Within derived from HSE06, and from the study of self-trapping (r²SCAN+rVV10, with the carrier's self-interaction removed), with any spin-orbit correction, (C6H8ON5)(NO3) (space group P-1) is found to have a calculated bandgap with any SOC correction, minus the depth of the hole polaron level of 3.24 eV. Within derived from HSE06, and from the study of self-trapping (r²SCAN, with the carrier's self-interaction removed), with any spin-orbit correction, CaZn(NH2)2F2 (space group Cmcm) is found to have a calculated bandgap with any SOC correction, minus the depth of the hole polaron level of 2.67 eV. Al3H4F5 (space group C2/c, no. 15) was studied in derived from HSE06, and from the study of self-trapping (r²SCAN, with the carrier's self-interaction removed), with any spin-orbit correction, where its calculated bandgap with any SOC correction, minus the depth of the hole polaron level equals 2.10 eV. defect chalcopyrite CdAl2Se4 was studied in derived from HSE06, and from the study of self-trapping (r²SCAN+rVV10, with the carrier's self-interaction removed), with any spin-orbit correction, where its calculated bandgap with any SOC correction, minus the depth of the hole polaron level equals 2.12 eV.